formula  symmetry  theory  result
tetragonal GePb  I-4m2, #119  MACE-MPA-0 (machine-learned potential)  cell volume 104.9 Å³; number of atoms in the cell 4; volume per atom 26.23 Å³
tetragonal HgTi  P4/nmm, #129  GGA-PBE  cell volume (Z = 2) 78.00 Å³
PbCl2  Fm-3m  r2SCAN+rVV10  cell volume 337.2 Å³; number of formula units Z 4
orthorhombic sulfur dioxide  Aea2, #41  rev-vdW-DF2  cell volume (12 atoms) 207.2 Å³
cubic MnNi2Si  Fm-3m, #225  GGA-PBE  cell volume (Z = 4) 186.1 Å³
tetragonal Cu2In2Sn  I4/mmm, #139  r2SCAN meta-GGA  cell volume 194.5 Å³; number of atoms in the cell 10
orthorhombic Br2N2Os  Immm, #71  rev-vdW-DF2  cell volume 207.1 Å³; number of atoms in the cell 10; volume per atom 20.71 Å³
rhombohedral B6Ca7O18Zr  R-3, #148  r2SCAN meta-GGA  cell volume (hexagonal axes) 1183 Å³; number of atoms in the cell 96
orthorhombic Al6TaTi  Cmmm, #65  EAM (force field)  cell volume (Z = 2) 268.4 Å³; volume per atom 16.78 Å³
orthorhombic CaDyLuN6Ta2W  C222_1, #20  r2SCAN meta-GGA  cell volume (Z = 4) 557.3 Å³; volume per atom 11.61 Å³
Cd2Hg2STe3  P3m1  rev-vdW-DF2  cell volume 271.5 Å³; number of formula units Z 1; volume per atom 33.94 Å³
tetragonal Cu6NbTaTe8  P-42m, #111  GGA-PBEsol  cell volume 402.2 Å³; number of formula units Z 1
rhombohedral AsLa2N  R-3m, #166  r2SCAN+rVV10  cell volume (hexagonal axes, Z = 3) 280.8 Å³
trigonal Cd2SeTe  P3m1, #156  Stillinger-Weber (force field)  cell volume 122.9 Å³; number of formula units Z 1
orthorhombic Fe3La2MnSi4  C222, #21  r2SCAN meta-GGA  cell volume (20 atoms) 349.2 Å³; volume per atom 17.46 Å³
hexagonal BaMg3  P6_3/mmc, #194  PET-MAD-S 1.6 (machine-learned potential)  cell volume 273.2 Å³; number of atoms in the cell 8; volume per atom 34.15 Å³
orthorhombic Cu2O5Sr3  Immm, #71  MACE-MPA-0 (machine-learned potential)  cell volume (Z = 2) 287.9 Å³; volume per atom 14.39 Å³
rock-salt RbF  Fm-3m  r2SCAN+rVV10  cell volume (8 atoms) 174.6 Å³; volume per atom 21.82 Å³
orthorhombic Ca3Rh2Sb3  Cmcm, #63  r2SCAN meta-GGA  cell volume (32 atoms) 762.6 Å³; volume per atom 23.83 Å³
monoclinic HgInPb  C2/m, #12  GGA-PBEsol  cell volume (Z = 4) 325.8 Å³; volume per atom 27.15 Å³
orthorhombic ordered Si0.5Ge0.2Sn0.3  Imm2, #44  PET-MAD-S 1.6 (machine-learned potential)  cell volume (20 atoms) 496.4 Å³
K2ICl  P4/mmm  r2SCAN meta-GGA  cell volume (4 atoms) 153.1 Å³
diamond cubic silicon  -  r2SCAN meta-GGA  cell volume 161.4 Å³; number of atoms in the cell 8
wurtzite copper hydride  -  r2SCAN, at 300 K with vibrations  cell volume 32.68 Å³; number of formula units Z 2
monoclinic AuBiO2  P2_1/m, #11  r2SCAN meta-GGA  cell volume 140.2 Å³; number of formula units Z 2; volume per atom 17.52 Å³
monoclinic tantalum pentoxide  P2_1/m, #11  CHGNet 0.3.0+D3(BJ) (machine-learned potential)  cell volume (Z = 2) 171.0 Å³
hexagonal Ac3MnSi5  P-62m, #189  r2SCAN meta-GGA  cell volume 214.2 Å³; number of atoms in the cell 9
hexagonal potassium peroxide  P-6m2, #187  SG4  cell volume 74.47 Å³; number of atoms in the cell 4; volume per atom 18.62 Å³
trigonal Al8CaSr3  P3m1, #156  r2SCAN meta-GGA  cell volume 277.2 Å³; number of formula units Z 1; volume per atom 23.10 Å³
BaSrPH  P63mc  GGA-PBEsol  cell volume 220.8 Å³; number of formula units Z 2
monoclinic C17H18O3  Cc, #9  r2SCAN+rVV10  cell volume (152 atoms) 1309 Å³
PrRuSi  Pnma  r2SCAN meta-GGA  cell volume 229.4 Å³; number of formula units Z 4